| Crystal | Symmetry | Theory | Remark | Result |
|---|---|---|---|---|
| Ag$_2$CoGe$_2$Te$_5$ | Pmma | r²SCAN+rVV10 | - | magnetic moment 0.00 μB/formula unit |
| NbRu | P4/mmm | DFT-r2SCAN | - | net magnetic moment 0.00 μB/formula unit |
| Ni$_3$Rh$_2$ | R-3m | DFT-r2SCAN | - | magnetic moment per formula unit 3.87 μB |
| V$_3$SeF$_7$ | C2/c | r²SCAN+U | - | magnetic moment 0.00 μB per formula unit |
| CdFe$_2$F$_6$ | C2/c | DFT-r2SCAN | - | magnetic moment 0.00 μB/formula unit |
| EuNi$_6$S$_8$ | R-3 | DFT-r2SCAN | - | total spin moment 5.00 μB per formula unit |
| NbWV$_2$O$_8$ | Pmmm | DFT-PBE | another spin order may be lower | total magnetic moment per formula unit 3.69 μB |
| YMnNi$_4$ | F-43m | DFT-r2SCAN | - | total spin moment 5.61 μB/formula unit |